Simulation summary

Q: What does r2SCAN meta-GGA give for Rb4ThO4 [C2/m]?
A: The mean electron effective mass is 0.72 electron masses.

Q: What does r2SCAN meta-GGA give for Na2CaZn2S4 [C2/m]?
A: The mean electron effective mass is 0.30 electron masses.

Task: estimate the r²SCAN+U result for Al1 F5 Mn1 [Immm].
Answer: mean electron effective mass 0.66 electron masses

Task: estimate the HSE06+D3(BJ) result for S2As2O9 [P21/c] (at 1 GPa) (remark: doubtful: the result may have an error that comes from the set-up or the analysis).
Answer: mean electron effective mass 1.63 electron masses

Task: estimate the r²SCAN+U result for Co5 O8 [C2].
Answer: mean electron effective mass 3.70 electron masses

Q: What does r2SCAN meta-GGA give for Hg3 Pb2 Rb2 S8 [P-1]?
A: The mean electron effective mass is 0.49 electron masses.

Task: estimate the DFT (PBEsol) result for Br2 Ge1 I2 Rb2 [I4/mmm] (biaxially strained by +2% in the (001) plane).
Answer: mean electron effective mass 0.19 electron masses

Task: estimate the r²SCAN+U result for SrNi2(AsO4)2·2H2O [C2/m].
Answer: mean electron effective mass 0.44 electron masses

Q: What does DFT (PBEsol) give for Hg2Zn5S7 [R3m]?
A: The mean electron effective mass is 0.11 electron masses.

Q: What does r²SCAN+rVV10 give for AsSeS [P21]?
A: The mean electron effective mass is 0.88 electron masses.

Task: estimate the r2SCAN meta-GGA result for Ac1 Cl1 O4 Se1 [C2/m].
Answer: mean electron effective mass 0.87 electron masses

Task: estimate the r2SCAN meta-GGA result for BaH(OH) [P4/nmm].
Answer: mean electron effective mass 0.53 electron masses

Q: What does r²SCAN+rVV10 give for C14H15NO4 [C2/c]?
A: The mean electron effective mass is 3.60 electron masses.

Q: What does r2SCAN meta-GGA give for In1 Li2 S4 Sc1 [P2/m]?
A: The mean electron effective mass is 0.51 electron masses.

Task: estimate the DFT-LDA result for Ba1 Cl3 S3 Sr2 Tl3 [Cm].
Answer: mean electron effective mass 0.32 electron masses

Task: estimate the r2SCAN meta-GGA result for Be2 O7 V2 [C2/c].
Answer: mean electron effective mass 9.20 electron masses

Task: estimate the r²SCAN+U result for Ca1 Mn2 O4 [Pnma].
Answer: mean electron effective mass 1.90 electron masses

Task: estimate the r²SCAN+rVV10 result for Al1 Cd1 Sb1 Te1 [R3m].
Answer: mean electron effective mass 0.11 electron masses

Q: What does N12 give for Au1 Ba1 S3 Sc1 [P2_1/m]?
A: The mean electron effective mass is 0.61 electron masses.

Q: What does HSE06+D3(BJ) give for α-O [C2/m] (-1.5% biaxial strain in the (100) plane)?
A: The mean electron effective mass is 1.92 electron masses.

Q: What does r²SCAN+U give for Ba2 Ce1 O6 Sb1 [C2/m]?
A: The mean electron effective mass is 2.80 electron masses.

Q: What does r²SCAN+rVV10 give for As1 Bi3 Te6 [R3m]?
A: The mean electron effective mass is 0.15 electron masses.

Q: What does r2SCAN meta-GGA give for Ba1 Cr1 N4 Th1 [P2_1/m]?
A: The mean electron effective mass is 1.80 electron masses.

Q: What does r²SCAN+D3(BJ)-ATM give for Si2HCl5 [P21/c] (at 1 GPa)?
A: The mean electron effective mass is 2.18 electron masses.